Simulation summary

| formula | space group | theory | result |
|---|---|---|---|
| Pt3In2Bi | Cmcm | r2SCAN meta-GGA | energy above hull 7 meV/atom; cohesive energy 4.53 eV/atom; states at Fermi level 0.38 per eV per atom; unenhanced Sommerfeld coefficient 5.46 mJ/(mol K²); density 13.44 g/cm³; formation energy with spin-orbit coupling -0.448 eV/atom |
| CoPd | Pmma, #51 | r2SCAN meta-GGA | energy above hull 56 meV/atom; cohesive energy 4.38 eV/atom; states at Fermi level 0.64 per eV per atom; unenhanced Sommerfeld coefficient 3.02 mJ/(mol K²); density 10.45 g/cm³ |
| GaB₂N₂P | I4̄m2, #119 | DFT (PBEsol) | entropy at 298.15 K 65.52 J/(mol K) |
| Cu₃ZnF₈ | P1, #1 | r2SCAN meta-GGA | isochoric heat capacity (50 K) 62 J/(mol K); isochoric heat capacity (100 K) 137 J/(mol K); isochoric heat capacity (200 K) 221 J/(mol K); isochoric heat capacity (298 K) 256 J/(mol K); isochoric heat capacity (600 K) 287 J/(mol K); isochoric heat capacity (1000 K) 295 J/(mol K) |
| AuRh2Se4 | Fd-3m | r2SCAN meta-GGA | energy above hull 33 meV/atom; cohesive energy 3.90 eV/atom; states at Fermi level 0.62 per eV per atom; unenhanced Sommerfeld coefficient 10.29 mJ/(mol K²); density 8.17 g/cm³; formation energy with spin-orbit coupling -0.412 eV/atom |
| InSbS | Pnma | r2SCAN+rVV10, harmonic | ratio of the lowest phonon gap's upper edge to its lower (1 if there is no gap) by r2SCAN 1.33; zero-point energy by r2SCAN 28.1 meV per atom; vibrational entropy at 298 K by r2SCAN 116.7 J/(mol K) |
| Na₂NiCuAs₂ | P6̄m2, #187 | PBEsol+DMFT | electronic heat capacity coefficient γ 8.874 mJ/(mol K²) |
| Ni₁₄SiP | P4/mmm, #123 | r2SCAN meta-GGA | energy above hull 77 meV/atom; cohesive energy 4.72 eV/atom; states at Fermi level 1.27 per eV per atom; unenhanced Sommerfeld coefficient 48.0 mJ/(mol K²); density 8.74 g/cm³ |